First-principles data

We ran LDA on HfRh2Pt (space group P4/mmm, tetragonal) (in the HfRh2Ni lattice) and found that its DOS within ~0.2 eV of E_F is 0.525 states/eV per atom and its average Fermi velocity is 5.639 10⁵ m/s.